Simulation summary

| Compound | Symmetry | System | Functional | Atomic volume [Å³/atom] |
|---|---|---|---|---|
| Cl2CsTbTe | Pnma | - | r2SCAN+rVV10 | 34.0 |
| NbReSe8Sn2 | Cm | - | rev-vdW-DF2 | 23.7 |
| NiPd2Sc3Sn3 | P-62m | - | DFT-r2SCAN | 18.7 |
| NiTi2V2N3 | Cmcm | - | DFT-r2SCAN | 10.0 |
| O24P6Sn5 | R-3 | - | DFT-r2SCAN | 13.4 |
| Nd5Zr3Ni16As12 | P-62m | - | DFT-r2SCAN | 15.6 |
| GaRhSrZn | R3m | - | DFT-r2SCAN | 22.2 |
| Nb2PtS10Sn2 | P-3m1 | at a pressure of 4 GPa | r2SCAN+D3(BJ) | 19.1 |
| Ni2ZnGe | Fm-3m | - | DFT-r2SCAN | 11.8 |
| Mg3P4Y2 | P-3m1 | - | r2SCAN+rVV10 | 22.1 |
| Ca6OZn2 | P21/c | - | r2SCAN+rVV10 | 27.0 |
| Co2O3Sr | Cmmm | - | PET-OMat-S (machine-learned potential) | 13.7 |